When Hg<sub>4</sub>STe<sub>3</sub> (No. 25) is calculated with r2SCAN+D3(BJ)-ATM, the conventional cell volume (8 atoms) is 259.8 Å³.

When Fe4SnSe3S2 (Cmcm) is calculated with r2SCAN+rVV10, the conventional cell volume is 1688 Å³, the number of formula units Z is 8 and the volume per atom is 21.10 Å³.